Simulation summary

We ran r2SCAN on L12 TaRh3 and found that its density of states within about 0.4 eV of the Fermi level is 0.550 states/eV per atom.
We ran r2SCAN on Lu3Mg2CrS8 (space group R-3m) and found that its field gradient Vzz (Lu) is 5.48 ×10²¹ V/m², its field gradient's asymmetry (Lu) is 0.32, its quadrupole coupling size (Lu) is 462 MHz, its highest NQR line (Lu) is 98.0 MHz, its field gradient Vzz (Mg) is 0.092 ×10²¹ V/m² and its field gradient's asymmetry (Mg) is 0.00.
When Li2ScGaBr6 (space group R3, rhombohedral) is calculated with r²SCAN+rVV10, the field gradient Vzz (Sc) is 0.108 ×10²¹ V/m², the field gradient's asymmetry (Sc) is 0.00, the quadrupole coupling size (Sc) is 0.575 MHz, the highest NQR line (Sc) is 0.123 MHz, the field gradient Vzz (Ga) is 0.80 ×10²¹ V/m² and the field gradient's asymmetry (Ga) is 0.00.
When Pt2Au3 (space group R-3m, rhombohedral) is calculated with r2SCAN, the colour CIELAB (L*) is 85, the colour CIELAB (a*) is 0.00, the colour CIELAB (b*) is 5 and the colour CIELAB (C*) is 5.
We ran revTPSS on Zr4GaO2S (space group P-6m2) and found that its density of states within about 0.2 eV of the Fermi level is 0.576 states/eV per atom.
When Hf6IrSn (space group R-3, rhombohedral) is calculated with r2SCAN, the field gradient Vzz (Sn) is -1.88 ×10²¹ V/m² and the field gradient's asymmetry (Sn) is 0.00.
We ran r2SCAN on BaAuSi (space group P213, cubic) and found that its field gradient Vzz (Ba) is -3.46 ×10²¹ V/m², its field gradient's asymmetry (Ba) is 0.00, its quadrupole coupling size (Ba) is 19.8 MHz, its highest NQR line (Ba) is 9.89 MHz, its field gradient Vzz (Si) is -0.18 ×10²¹ V/m² and its field gradient's asymmetry (Si) is 0.00.
We ran r²SCAN+rVV10 on MgMo3S4 (space group P-1, triclinic) and found that its bulk modulus is 98 GPa.
We ran r²SCAN-L on the point defect Ag_Au (next to 8 Au and 4 Nb) in NbAu3 (space group P4/mmm, tetragonal) (1-in-24 replacement) and found that its density of states within about 0.4 eV of the Fermi level is 0.547 states/eV per atom.
We ran r2SCAN on T-La2CuO4 (space group I4/mmm, tetragonal) and found that its calculated band gap is 0.86 eV.
When the 121Sb Mössbauer spectrum of LaBiSb (space group Cmcm) is calculated with r²SCAN+rVV10, the isomer shift against InSb (Sb) is -1.34 mm/s, the quadrupole coupling (Sb) is 13.98 mm/s, the field gradient Vzz (Sb) is -31.9 ×10²¹ V/m² and the field gradient's asymmetry (Sb) is 0.03.
When the point defect Pt_i in β-Si3N4 (in the growth limit that most favours this defect) is calculated with r²SCAN with HSE06 band edges (remark: further charges may be stable), the formation energy with Fermi level in mid gap is 4.88 eV.